Computed values

WSBr [F-43m] by r2SCAN+D4 => net magnetization 0.00 Bohr magnetons per atom
AuCuRb2Cl6 [I4/mmm] by r2SCAN+rVV10 => net magnetization 0.00 Bohr magnetons per atom
PdMnF4 [P2] by r2SCAN+U => net magnetization 0.50 Bohr magnetons per atom
Li6O3(O2)5 [Pm] by DFT (r2SCAN) (remark: the magnetic order is undecided) => net magnetization 0.32 Bohr magnetons per atom
Cu2Ti2SiP [P4mm] by DFT (PBEsol) => net magnetization 0.00 Bohr magnetons per atom
AcLa3O4Cl4 [Pmm2] by hybrid DFT (HSE06) => net magnetization 0.00 Bohr magnetons per atom
Ag5NaI6 [P3m1] by HSE06+D3 => net magnetization 0.00 Bohr magnetons per atom
Pt2TeI2 [I-4m2] by r2SCAN+D4 => net magnetization 0.00 Bohr magnetons per atom
Pb2P2Se6 [P2_1/c] by HSE06+D3 => net magnetization 0.00 Bohr magnetons per atom
InPd5Se [P4/mmm] by DFT (r2SCAN) => net magnetization 0.00 Bohr magnetons per atom
YSi2 [P6/mmm] by DFT (r2SCAN) => net magnetization 0.00 Bohr magnetons per atom
BaGe2SeS4 [C2] by r2SCANh => net magnetization 0.00 Bohr magnetons per atom
Ti2ZrS6 [P2_1/m] by r2SCAN+rVV10 => net magnetization 0.00 Bohr magnetons per atom
TlMnAs [I4/mmm] by DFT (r2SCAN) => net magnetization 0.00 Bohr magnetons per atom
BaLiBr3 [Cmcm] by DFT (r2SCAN) => net magnetization 0.00 Bohr magnetons per atom
PtCs6S2 [P-3m1] by r2SCAN+rVV10 => net magnetization 0.00 Bohr magnetons per atom
Pb2SeS [R-3m] by r2SCAN+rVV10 => net magnetization 0.00 Bohr magnetons per atom
K2SrTa2O7 [I4/mmm] by hybrid DFT (HSE06) => net magnetization 0.00 Bohr magnetons per atom
Al2MgS4 [P2_1/m] by DFT (r2SCAN) => net magnetization 0.00 Bohr magnetons per atom
SrMg7P [I4mm] by DFT (r2SCAN) => net magnetization 0.00 Bohr magnetons per atom
Pd6Cs3Se8 [Amm2] by DFT (PBEsol) => net magnetization 0.00 Bohr magnetons per atom
HgBrF [P-3m1] by r2SCAN+D4 => net magnetization 0.00 Bohr magnetons per atom
RhNb [P4/mmm] by DFT (r2SCAN) => net magnetization 0.00 Bohr magnetons per atom
SnK2Se3 [Cmce] by r2SCAN+rVV10 => net magnetization 0.00 Bohr magnetons per atom